First-principles data

| crystal | symmetry | case | theory | remark | result |
|---|---|---|---|---|---|
| alpha-LaB3O6 | - | oxygen vacancy (VO), at (0.11, 0.11, 0.72), Wyckoff 8f | r²SCAN with HSE06 band edges | further charges may be stable | transition level above valence band (+2/0) 3.85 eV; transition level below conduction band (+2/0) 3.54 eV |
| La2GaP | Cmcm | - | r²SCAN+rVV10 | - | elastic constant (C11) 107 GPa; elastic constant (C12) 47.5 GPa; elastic constant (C13) 47.3 GPa; elastic constant (C22) 95.0 GPa; elastic constant (C23) 33.9 GPa; elastic constant (C33) 118 GPa |